formula & space group & method & result \\
\hline
tetragonal barium carbide & I4/mmm, #139 & DFT-r2SCAN & m$_e$* (∥ ab) 0.60 m0; electron mass parallel to the c-axis 0.39 m0 \\
Ba9As4S15 & R3m & r²SCAN+rVV10 & m$_e$* (∥ ab) 1.9 m0; electron mass parallel to the c-axis 0.90 m0 \\
NH$_4$Ni(HCO$_2$)Cl$_2$ & C2/c, #15 & r²SCAN+U+rVV10 & electron effective mass at 3° from the c axis 2.6 m0; CB effective mass m$_e$* at 3° from the a* direction 6.7 m0 \\
FeNa$_2$KH$_6$ & P-1, #2 & DFT-r2SCAN & [1−10]-direction electron mass 1.9 m0; electron effective mass along a direction 7° from [110] 25 m0 \\